DFT results

| formula | symmetry | theory | remark | excess enthalpy over a mechanical mixture of Pm In3Ga5C6 and Pm Tl5In3C6 [meV/atom] |
|---|---|---|---|---|
| monoclinic TlIn3Ga4C6 | Pm | DFT (r2SCAN) | doubtful: the cell and its end members may not have kept one structure | 20.32 |